DFT results

When K2Fe2O(C2O4)2Cl2·4H2O (Fdd2, orthorhombic) is calculated with r2SCAN+U+rVV10, the m*h,b is 4.4 mₑ, the effective hole mass parallel to a is 9.4 mₑ and the hole effective mass along [001] is 21 mₑ.
We ran r2SCAN on PdLi4P2S8 (P-1, triclinic) and found that its hole mass mh at 12 degrees from [01−1] is 1.0 mₑ, its hole mass mh at 13 degrees from [011] is 1.9 mₑ and its hole effective mass at 17 degrees from the direction perpendicular to the bc plane is 3.2 mₑ.